Computed values

Compound; Symmetry; Functional; Result
IrPt2B2; P63/mmc; LDA; unit cell volume (Z = 2) 116.2 Å³
tetragonal perovskite SrSnO3; -; SevenNet-l3i5+D3(BJ) (machine-learned potential); "cell volume 270.1 Å³; number of formula units Z 4"
Fe2Co3; I4/mmm; OFR2; unit cell volume (10 atoms) 110.1 Å³
SiGe7; Cm; GFN1-xTB (tight binding); "unit cell volume 384.3 Å³; number of formula units Z 2; volume per atom 24.02 Å³"